Simulation summary

MgAl6O10 (space group Cm) by HSE -> cell volume (136 atoms) 1263 Å³
Ta2W5Mo5 (space group C2/m) by r²SCAN -> cell volume (24 atoms) 385.7 Å³
SrCaSc2As2O2 (space group Pm) by HSE -> cell volume 173.8 Å³, number of formula units Z 1, volume per atom 21.73 Å³
1T-titanium(IV) selenide (space group P-3m1) by PBE+rVV10L -> cell volume (3 atoms) 65.12 Å³
GaAlP2S8 (space group P222) by r2SCAN+rVV10 -> cell volume 302.3 Å³, number of formula units Z 1, volume per atom 25.19 Å³
L12 TaIr3 (space group Pm-3m) by GGA-PBEsol -> cell volume (4 atoms) 58.55 Å³, volume per atom 14.64 Å³
Ni4Ge5Te3 (space group P-1) by r²SCAN -> cell volume (24 atoms) 433.0 Å³
zinc-blende tin monocarbide by GGA-PBE -> cell volume (Z = 4) 132.5 Å³
Lu2ScInN4 (space group I-4m2) by LAK -> cell volume 209.6 Å³, number of atoms in the cell 16, volume per atom 13.10 Å³
La3In2Ga2 (space group C2/m) by r2SCAN+SOC -> cell volume (14 atoms) 404.2 Å³, volume per atom 28.87 Å³
KTlHfF6 (space group P312) by vdW-DF3-opt2 -> cell volume 175.9 Å³, number of atoms in the cell 9, volume per atom 19.54 Å³
Mn2VSbO6 (space group P1) by r2SCAN+U -> cell volume (Z = 1) 114.9 Å³
LaYCrO6 (space group P-1) by r²SCAN -> cell volume 486.4 Å³, number of atoms in the cell 36
Li2SiP2 (space group I-42d) by r2SCAN+rVV10 -> cell volume (Z = 4) 346.4 Å³
HfNbCS (space group P63mc) by MACE-MPA-0 (machine-learned potential) -> cell volume 113.9 Å³, number of atoms in the cell 8
1T-tin(IV) selenide (space group P-3m1) by r2SCAN+D3(BJ) -> cell volume (3 atoms) 78.82 Å³
Zr4AgIn5 (space group P4/mmm) by r²SCAN -> cell volume (Z = 1) 214.9 Å³
Fe2P-type MnFeP by r²SCAN -> cell volume (Z = 3) 103.4 Å³
C6H3F3 (space group C2/c) by r2SCAN+D3(BJ) -> cell volume 514.7 Å³, number of formula units Z 4
rock-salt tantalum(II) oxide by LDA -> cell volume 85.00 Å³, number of atoms in the cell 8
half-Heusler MnNiSb by vdW-DF2 -> cell volume 226.3 Å³, number of atoms in the cell 12
ZnIn2GeN4 (space group I-42m) by r2SCAN+rVV10 -> cell volume (16 atoms) 212.5 Å³, volume per atom 13.28 Å³
CaZn2Sb2 (space group P-3m1) by r²SCAN -> cell volume 127.8 Å³, number of atoms in the cell 5
In4Ga4As7Sb (space group Amm2) by PET-OMat-S (machine-learned potential) -> cell volume 878.6 Å³, number of atoms in the cell 32